Simulation summary

At the r2SCAN+rVV10 level, Ca3Y3ScSe8 in R-3m shows a computed band-gap energy of 0.00 eV.
According to r2SCAN+rVV10, AsBaCaMgP in Cmc2₁ has a dNN(Mg–P) of 2.57 Å, a dNN(Mg–As) of 2.74 Å, a dNN(Ca–P) of 2.88 Å and a dNN(Ba–P) of 3.26 Å.
According to r2SCAN with HSE06 band edges, a selenium substitutional on bromine in BrHK₂O in P2₁/m has a charge-state transition level (3+/2+) under the CBM of 4.72 eV, a charge-state transition level (2+/0) referenced to the VBM of 1.14 eV, a charge-state transition level (2+/0) under the CBM of 4.03 eV, an acceptor ionization energy (0/1-) of 2.45 eV and a charge-state transition level (0/1-) under the CBM of 2.72 eV.
At the PBEsol level, BaSrCl4 in P4/mmm shows a computed Eg^dir of 5.045 eV.
At the r2SCAN level, double perovskite GdNbO₆Sr₂ shows a magnetic moment per atom of 0.70 μB per atom.
At the r2SCAN level, GaNiPtTi in I4̄m2 shows a saturation magnetisation μ_0M_s of 0.21 T and a DOS spin polarization at EF of 16 %.
At the HSE06 level, AuInSn in P1̄ shows a computed band-gap energy of 0.00 eV.
According to r2SCAN, At₄O₁₂Si in P1̄ has a heat of formation of -0.70 eV per atom.
At the r2SCAN level, Ag3P11 in Cm (remark: signs depend on the cell's orientation) shows an e31 of -0.18 C/m², an e32 of 0.05 C/m², an e33 of -0.06 C/m² and an e35 of 0.04 C/m².
At the r2SCAN level, Ti2CuIn in P4/mmm shows a C_abs/V of a small sphere in water (400–700 nm) of 16 μm²/μm³ and a C_abs/V of a small sphere in water (700–1350 nm) of 6.0 μm²/μm³.
According to r2SCAN, Ba₂O₁₆Te₇ in P1 has a computed band-gap energy of 3.41 eV.
At the MACE-MPA-0 (machine-learned potential) level, In₂Pd in I4/mcm (-1.6% (100) biaxial strain) (remark: without LO-TO splitting) shows a highest optical phonon frequency at Γ of 188 cm-1.